Formula; Symmetry; Method; Result
Al₂InP₂As; Imm2, no. 44; PET-OMAD-S (machine-learned potential); "cell volume V 273.4 Å³; number of formula units Z 2; volume per atom 22.78 Å³"
Bi₃Pt₂Fe₂Zr₄Sb; C2, no. 5; DFT (PBEsol); "cell volume V 495.2 Å³; number of formula units Z 2; volume per atom 20.63 Å³"
Sn₃Zr₄SiTe₄; P4̄2m, no. 111; DFT (r2SCAN); "cell volume V 284.2 Å³; number of atoms in the cell 12; volume per atom 23.68 Å³"
Pb₂K₂S₃; C2/m, no. 12; DFT (r2SCAN); "cell volume V 460.6 Å³; number of formula units Z 2; volume per atom 32.90 Å³"
CsAu3SbP; R3m; hybrid DFT (HSE06); cell volume V (hexagonal axes, 18 atoms) 646.9 Å³
Al₅Mo₃; Pmmm, no. 47; DFT (PBEsol); "cell volume V (Z = 1) 119.0 Å³; volume per atom 14.87 Å³"
InCuCaBa; R3m, no. 160; DFT (r2SCAN); "cell volume V (hexagonal axes, Z = 3) 428.1 Å³; volume per atom 35.67 Å³"
V₁₇TmB₃₆; P6/mmm, no. 191; DFT (PBEsol); "cell volume V 423.4 Å³; number of formula units Z 1"
AlIn₃N₂SbP; Cm, no. 8; hybrid DFT (HSE06); "cell volume V 329.3 Å³; number of atoms in the cell 16"
Rh₂DyGe₂; I4/mmm, no. 139; DFT (r2SCAN); cell volume V (10 atoms) 173.1 Å³
Au₃RbS₂; C2/m, no. 12; MACE-MPA-0 (machine-learned potential); "cell volume V 725.7 Å³; number of atoms in the cell 24"
Rh; -; rVV10; "cell volume V 57.84 Å³; number of atoms in the cell 4; volume per atom 14.46 Å³"
NbTaC2; P4/mmm; r2SCAN+rVV10; "cell volume V 44.48 Å³; number of formula units Z 1"
Li3TaO4; C2/m; DFT (r2SCAN); "cell volume V 149.1 Å³; number of formula units Z 2"
Tl₂Li₂STeSe₂; P1, no. 1; DFT (r2SCAN); "cell volume V 223.6 Å³; number of atoms in the cell 8"
Ti4Ta4CrMo; P-1; r2SCAN+SOC; "cell volume V 166.4 Å³; number of formula units Z 1"
HgLa₂GeO₆; P4/mmm, no. 123; DFT (PBEsol); cell volume V (Z = 1) 135.9 Å³
2H-GaS; -; r2SCAN+rVV10; cell volume V (Z = 4) 172.2 Å³
Ru; Fm-3m; BLYP; cell volume V (4 atoms) 57.89 Å³
CoBaGe; P4/nmm, no. 129; PET-OMat-S (machine-learned potential); "cell volume V 162.9 Å³; number of atoms in the cell 6; volume per atom 27.15 Å³"
Al2PAs; R3m; DFT (PBEsol); "cell volume V (hexagonal axes) 259.5 Å³; number of formula units Z 3"
Sn₃TlRb₂F₉; Amm2, no. 38; DFT (r2SCAN); "cell volume V (30 atoms) 658.2 Å³; volume per atom 21.94 Å³"
PaUTi; P-6m2; DFT (r2SCAN); cell volume V (Z = 1) 59.85 Å³
HgCs₂O₂; I4/mmm, no. 139; PET-OMat-S (machine-learned potential); cell volume V (10 atoms) 303.2 Å³
CuLaCs₂Br₆; Fm3̄m, no. 225; DFT (r2SCAN); cell volume V (Z = 4) 1408 Å³
Cd₅S₄Se; I4̄, no. 82; DFT (LDA); "cell volume V 499.8 Å³; number of formula units Z 2"
VAu2; Cmcm; MACE-MPA-0 (machine-learned potential); "cell volume V 200.9 Å³; number of formula units Z 4"
CaGe₃Si₄; P3̄m1, no. 164; DFT (r2SCAN); cell volume V (Z = 2) 345.9 Å³
WSiO5; I4/m; r2SCAN+rVV10; "cell volume V (Z = 8) 753.2 Å³; volume per atom 13.45 Å³"
Sr2Sc2O5; Pnma; DFT (r2SCAN); cell volume V (Z = 4) 519.1 Å³
Au₂BaSi₂; I4/mmm, no. 139; DFT (r2SCAN); "cell volume V 213.0 Å³; number of formula units Z 2"
TiGeWO6; Cc; r2SCANh; "cell volume V 447.1 Å³; number of formula units Z 4; volume per atom 12.42 Å³"